First-principles data

Calculations on MoAl [Cmcm] with PET-MAD-S 1.6 (machine-learned potential) yield a lowest zone-center optical phonon frequency (negative if imaginary) of -71.74 cm^-1.

Calculations on SrMnCoP$_{2}$ [I$\bar{4}$m2] with r²SCAN yield an average DOS within approximately ±0.2 eV of the Fermi level of 0.500 states/eV per atom.

With rev-vdW-DF2, we obtain for boron monoselenide [R$\bar{3}$m] a cell volume per atom of 16.3 Å³ per atom.

Calculations on MoCrRh$_{2}$ [I4/mmm] with r²SCAN yield a plasma frequency of 5.01 eV, an rms band velocity at the Fermi level of 3.87 ×10⁵ m/s, a resistivity–mean free path product (ρλ) of 8.93 ×10⁻¹⁶ Ω m², a lowest plasma frequency ω$_{p}$ of 4.39 eV, a maximum Drude plasma frequency of 5.30 eV and a product of resistivity and electron mean free path along the most favourable axis of 8.02 ×10⁻¹⁶ Ω m².

Calculations on a Ca vacancy defect in calcium metagermanate [I4$_{1}$/a] (16f (0.12, 0.0, 0.25)) with r2SCAN with HSE06 band edges (remark: further charges may be stable) yield a PL band width W(300 K) for electron capture by the -1 state of 0.69 eV.

Calculations on B3AlN3As [Amm2] (at 1.5 GPa) with r²SCAN yield a ρ$_{calc}$ of 4.052 g cm⁻³, a mean nearest-neighbor separation of 1.618 Å and an average N-site bond length (4 nearest neighbors) of 1.739 Å.

With GGA-PBEsol, we obtain for CaCdSi$_{2}$N$_{4}$ [I$\bar{4}$] a static k value of 12.8.

Calculations on Y$_{6}$SbO$_{12}$ [R$\bar{3}$] with r²SCAN yield a μ$_{0M}$ of 0.045 T and a spin polarization ratio at the Fermi level of -100 %.

With HSE06+SOC, we obtain for SrMg$_{3}$Si$_{2}$ [C2/m] a thermoelectric power of the undoped crystal at 300 K of 12 μV K⁻¹, a thermoelectric power of the undoped crystal at 600 K of 25 μV K⁻¹ and a thermoelectric power of the undoped crystal at 900 K of 39 μV K⁻¹.

Calculations on Sn-119 Moessbauer spectrometry of Zr$_{5}$Sn$_{3}$Sb [P6$_{3}$/mcm] with r²SCAN yield a Sn isomer shift relative to CaSnO$_{3}$ or SnO$_{2}$ of 1.70 mm/s, a quadrupolar splitting for Sn of -0.69 mm/s, a tin electric field gradient (V$_{zz}$) of 7.45 ×10²¹ V/m² and a η of the EFG at Sn of 0.85.

With r2SCAN with HSE06 band edges, we obtain for a N vacancy defect in Hf$_{2}$N$_{2}$S [Immm] an ε(+2/+3) − E$_{v}$ of 0.90 eV, an E$_{c}$ − ε(+2/+3) of 2.30 eV, an ε(+1/+2) − E$_{v}$ of 1.24 eV, an E$_{c}$ − ε(+1/+2) of 1.96 eV, an ε(0/+1) − E$_{v}$ of 2.73 eV and an E$_{c}$ − ε(0/+1) of 0.47 eV.

Calculations on Pt$_{2}$TlBi$_{3}$ [P$\bar{3}$m1] with r2SCAN+rVV10 yield an E$_{f}$ of -0.17 eV/atom.

Calculations on Hf$_{2}$ZrB$_{6}$ [P6/mmm] with r²SCAN yield a cell volume per atom of 10.0 Å³ per atom.

With AM05, we obtain for Sc$_{3}$HfAg$_{4}$ [I4/mmm] (42% unlike-species pairs, I4/mmm ordering) an average DOS within approximately ±0.4 eV of the Fermi level of 1.120 states/eV per atom.

With r2SCAN+U, we obtain for NiUO$_{4}$ [I4$_{1}$md] an energy gain of the FM state over the most stable alternative spin configuration of -3 meV per magnetic atom.

With r2SCAN+U+rVV10, we obtain for KFeAuI$_{5}$ [C2/c] an E$_{f}$ of -0.53 eV/atom.